Calculated properties

| crystal | space group | case | method | zero phonon line (hole capture at charge 0) [eV] | relaxation energy (hole capture at charge 0) [eV] | emission peak if radiative (hole capture at charge 0) [eV] | emission width at 300 K (hole capture at charge 0) [eV] |
|---|---|---|---|---|---|---|---|
| Cu2MgGeTe4 | #121 | Sb replacing Ge | r²SCAN+rVV10 with HSE06 band edges | 0.48 | 0.07 | 0.41 | 0.15 |